Within DFT-r2SCAN, BaAu2GeSe3S [P1] is found to have a powder SHG coefficient of 24.3 pm/V, a maximum SHG coefficient d for parallel pump and harmonic polarizations of 45.4 pm/V and a Miller coefficient of 0.108 pm/V.
the calcium zinc aluminum oxide Ca3ZnAl4O10 [Pca2_1] was studied in DFT-r2SCAN, where its powder SHG coefficient equals 0.05 pm/V, its maximum SHG coefficient d for parallel pump and harmonic polarizations equals 0.08 pm/V and its Miller coefficient equals 0.007 pm/V.
Within DFT-r2SCAN, ZnIn2SeS3 [P1] is found to have a powder SHG coefficient of 19.4 pm/V, a maximum SHG coefficient d for parallel pump and harmonic polarizations of 29.7 pm/V and a Miller coefficient of 0.163 pm/V.
IrSF [P3m1] was studied in DFT-r2SCAN, where its powder SHG coefficient equals 39.0 pm/V, its maximum SHG coefficient d for parallel pump and harmonic polarizations equals 57.8 pm/V and its Miller coefficient equals 0.088 pm/V.